DFT results

double perovskite Sr2YbSbO6 (300 K) was studied in r2SCAN meta-GGA, where its lattice thermal conductivity along the a axis equals 3.6 W/mK, its lattice thermal conductivity along the b axis equals 3.4 W/mK and its κL along c equals 3.5 W/mK.